* CrGe (chromium monogermanide) [P2<sub>1</sub>3, #198]: DFT (LDA) magnetic moment 0.35 μB/atom
* BiSb [Pnma]: DFT (r2SCAN) magnetic moment 0.00 μB/atom
* Ag<sub>2</sub>AlBO<sub>4</sub> [P-1, #2]: DFT (r2SCAN) magnetic moment 0.00 μB/atom
* Cu3GeCl2F6 [C2/m]: DFT (r2SCAN) magnetic moment 0.08 μB/atom
* Si<sub>30</sub>BC<sub>28</sub>N [P3, #143]: DFT (r2SCAN) magnetic moment 0.00 μB/atom
* Y<sub>2</sub>Sc<sub>3</sub>Ni<sub>3</sub> [Pbcm, #57]: DFT (r2SCAN) (remark: the magnetic order is undecided) magnetic moment 0.08 μB/atom
* Ba3HfSe5 [P4/mbm]: DFT (r2SCAN) magnetic moment 0.00 μB/atom
* SrCa2MnCl8 [P2/m]: r2SCAN+U+rVV10 magnetic moment 0.42 μB/atom
* Mg<sub>3</sub>MoO<sub>6</sub> [R-3, #148]: hybrid DFT (HSE06) magnetic moment 0.00 μB/atom
* Gd3WO6(BO3) [P63]: DFT (r2SCAN) magnetic moment 0.50 μB/atom
* FeCu3 [P-6m2]: DFT (r2SCAN) magnetic moment 0.71 μB/atom
* Mo<sub>2</sub>(PO<sub>4</sub>)(P<sub>2</sub>O<sub>7</sub>) [C2, #5]: r2SCAN+U magnetic moment 0.00 μB/atom